Simulation summary

Task: estimate the r2SCAN meta-GGA result for defect chalcopyrite zinc gallium sulfide (600 K).
Answer: 50% quantile of the κ_L-weighted phonon frequency distribution for a 100 nm grain size 61 cm-1 and 90% quantile of the κ_L-weighted phonon frequency distribution for a 100 nm grain size 99 cm-1

Q: What does r2SCAN meta-GGA give for Ag2Zr in P6/mmm, #191?
A: The perceptual lightness L* is 84, the a* is -1, the CIELAB b* (+ yellow, − blue) is 2 and the chroma C* is 2.

Q: What does HSE06 hybrid DFT give for the O_i defect in beta-gallia?
A: The (+1/0) charge transition level above the VBM is 1.45 eV, the (+1/0) charge transition level below the CBM is 2.73 eV, the (0/-2) charge transition level above the VBM is 3.29 eV and the (0/-2) charge transition level below the CBM is 0.89 eV.

Task: estimate the DFT-LDA result for NiPb2F6 in P-3, #147.
Answer: maximum local spin moment 1.619 Bohr magnetons

Task: estimate the HSE06 + spin-orbit coupling result for the In0.25Al0.75As0.4375Sb0.5625–InP heterointerface grown on In0.5Al0.5As(001).
Answer: conduction band step from In0.25Al0.75As0.4375Sb0.5625 to InP -0.657 eV, valence band step from InP to In0.25Al0.75As0.4375Sb0.5625 0.712 eV, calculated E_g(In0.25Al0.75As0.4375Sb0.5625) 1.33 eV and calculated E_g(InP) 1.39 eV

Task: estimate the r2SCAN+rVV10 result for Nd2TeS2 in P-3m1 (at 600 K).
Answer: lattice heat conductivity 1.9 W m⁻¹ K⁻¹, lattice thermal conductivity κ_pure of isotopically pure material 1.9 W m⁻¹ K⁻¹, polycrystalline lattice thermal conductivity (100 nm grain size) 1.5 W m⁻¹ K⁻¹, lattice thermal diffusivity α_L 1.3 mm²/s, isochoric heat capacity Cv 1.42 MJ/(m³ K) and mode-heat-capacity-weighted average anharmonic linewidth as a percentage of frequency 3.2

Q: What does r2SCAN+rVV10 give for AgIO2F2 in Cmcm, #63?
A: The EFG tensor eigenvalue V_zz for Ag is -10.5 ×10²¹ V/m², the silver electric field gradient (EFG) asymmetry parameter is 0.33, the EFG tensor eigenvalue V_zz for I is -65.8 ×10²¹ V/m², the iodine electric field gradient (EFG) asymmetry parameter is 0.77, the magnitude of e²qQ/h at the I site is 1095 MHz and the I NQR frequency ν_NQR (highest line) is 301 MHz.

Q: What does r2SCAN meta-GGA give for YSc2Ru in Immm?
A: The wavelength of the dip in reflectivity is 600 nm and the reflectivity at the dip is 45 %.

Q: What does HSE06 hybrid DFT give for a (0 1 0) slab of V2MnCs2O6Br2 in Cmm2, #35 (outermost layer MnBr2, subsurface O, from the bulk band edges)?
A: The surface ionization potential is 7.86 eV.

Task: estimate the r2SCAN meta-GGA result for Ag2Sr6N in P2_1/c, #14.
Answer: strontium 4d density of states at the Fermi energy per eV per strontium atom 0.58, silver 4d density of states at the Fermi energy per eV per silver atom 0.021 and nitrogen 2p density of states at the Fermi energy per eV per nitrogen atom 0.14

Q: What does r2SCAN meta-GGA give for a (1 0 1) slab of beta-K2SO4-type dibarium silicate (outermost layer 2 O, subsurface Ba, from the bulk band edges)?
A: The surface ionization potential is 5.13 eV.

Task: estimate the r2SCAN+rVV10 with HSE06 band edges result for cubic Ca3BiN (100) deposited on monoclinic HfZrO4 (001) [ferroelectric hafnia (100)].
Answer: valence band step from HfZrO4 to Ca3BiN 5.10 eV

Q: What does r2SCAN meta-GGA give for the Pd5B2–Ge (111) interface?
A: The interface energy is 0.20 J m⁻².

Q: What does HSE06 + spin-orbit coupling give for holes in BaSi2P2 in P42mc?
A: The (PF/τ)_max (900 K, abs(S) ≥ 100 μV/K) is 11 ×10¹⁰ W/(m K² s).

Task: estimate the r2SCAN meta-GGA result for ordered InSn0.5Si0.5P2 in Fmm2, #42.
Answer: avg. Bader vol. (In) 20.9 Å^3, avg. Bader vol. (Sn) 24.8 Å^3, avg. Bader vol. (Si) 9.4 Å^3 and avg. Bader vol. (P) 28.2 Å^3

Task: estimate the MACE-MPA-0 (machine-learned potential) result for B5Bi2As2Sb in R3m (remark: without LO-TO splitting).
Answer: highest phonon wavenumber at q = 0 (without LO–TO splitting) 504 cm-1

Q: What does r2SCAN meta-GGA give for Ni2HfLa in P4/mmm, #123?
A: The perceptual lightness L* is 76, the a* is 2, the CIELAB b* (+ yellow, − blue) is 2 and the chroma C* is 3.

Task: estimate the r2SCAN meta-GGA result for PbSrGeO4 in P2_12_12_1, #19.
Answer: mass-specific isochoric heat capacity at 298 K 0.327 J/g·K

Task: estimate the DFT-LDA result for SnAgF6 in P-1, #2 (biaxially strained by +3% in the (001) plane) (remark: doubtful).
Answer: E_strained − E_unstrained 3.061 meV atom⁻¹ and average in-plane stress (σ_xx + σ_yy)/2 (tensile > 0) 1.133 GPa

Task: estimate the r2SCAN meta-GGA result for AlBa2LiO4 in P2_1/m, #11.
Answer: energy above hull (E_hull) 0.0 meV atom⁻¹, cohesive energy 5.49 eV/atom and ρ_calc 5.07 g/cm3

Q: What does r2SCAN meta-GGA give for La2RuAuN in P4/mmm?
A: The EFG tensor eigenvalue V_zz for La is -18.7 ×10²¹ V/m², the lanthanum electric field gradient (EFG) asymmetry parameter is 0.48, the magnitude of e²qQ/h at the La site is 92.9 MHz, the La NQR frequency ν_NQR (highest line) is 19.4 MHz, the EFG tensor eigenvalue V_zz for Ru is -21.3 ×10²¹ V/m² and the ruthenium electric field gradient (EFG) asymmetry parameter is 0.00.

Task: estimate the WC result for TaW2Ru in C2/m.
Answer: DOS within ~0.2 eV of E_F 0.749 states/eV per atom and average electron speed at the Fermi level 4.792 10⁵ m/s

Q: What does r2SCAN+rVV10 give for SnBeRbCl5 in C2/c, #15?
A: The d_NN(Be–Cl) is 2.03 Å, the d_NN(Sn–Cl) is 2.68 Å and the d_NN(Rb–Cl) is 3.10 Å.

Q: What does r2SCAN meta-GGA give for Au2AgTi in P4/mmm, #123?
A: The width of the hyperbolic frequency range is 0.00 eV and the average interband ε₂ between 800 and 2500 nm is 36.

Task: estimate the r2SCAN+rVV10 result for tellurium(II) oxide in P2_1, #4.
Answer: ρ_calc 5.70 g/cm3, energy relative to competing phases 25 meV atom⁻¹ and cohesive energy 3.49 eV/atom
Experimentally, TeO (amorphous) has a density of 5.68 g/cm³.

Q: What does r2SCAN meta-GGA give for SrIr2Sn2 in I4/mmm?
A: The E_f is -0.47 eV/atom.

Task: estimate the r2SCAN+rVV10 result for Ca2GeI6 in P-31m, #162.
Answer: energy above hull (E_hull) 4 meV atom⁻¹, cohesive energy 3.24 eV/atom, ρ_calc 4.35 g/cm3 and formation energy with SOC -1.313 eV/atom

Task: estimate the r2SCAN meta-GGA result for VTaGe in P-62m, #189.
Answer: ρ_calc 10.98 g/cm3, nearest-neighbor distance averaged over all atoms 2.557 Å, unit-cell parameter a 6.789 Å, c-axis lattice parameter 3.462 Å and closest interatomic contact involving vanadium 2.453 Å

Task: estimate the r2SCAN meta-GGA result for ordered SrCu2As0.5P1.5 in P-4m2, #115.
Answer: imaginary part of the dielectric constant due to interband transitions at 3 eV 12 and imaginary part of the dielectric constant due to interband transitions at 5 eV 8.9

Q: What does r2SCAN+rVV10 give for thallium tetrachloroaurate in C2/c, #15?
A: The effective electron mass at 3° to the a direction is 1.7 m₀, the electron effective mass along [010] is 6.5 m₀ and the electron effective mass in a direction tilted 3 degrees from the perpendicular to the ab plane is 30 m₀.

Q: What does r2SCAN + spin-orbit coupling give for electrons as charge carriers in Al11O15N in P1, #1?
A: The thermopower at 300 K for a doping level of 1e+18 cm⁻³ is -374 uV/K, the thermopower at 300 K for a doping level of 1e+19 cm⁻³ is -186 uV/K and the thermopower at 300 K for a doping level of 1e+20 cm⁻³ is -55 uV/K.

Task: estimate the r2SCAN meta-GGA result for Gd6SeO12 in R-3, #148.
Answer: d_NN(Se–O) 1.85 Å and d_NN(Gd–O) 2.21 Å